Simulation summary

Compound & Space group & Theory & Volume of the unit cell [Å³] & Number of atoms in the cell \\
\hline
ScInSe3 & No. 186 & r²SCAN+rVV10 & 265.9 & 10 \\